First-principles data

Crystal	Space group	Method	Result
TiSn	I4/mmm	LDA	conventional cell volume (8 atoms) 163.6 Å³
Ag4IClBr2	I-4	PET-OMat-S (machine-learned potential)	cell volume 506.4 Å³; number of formula units Z 2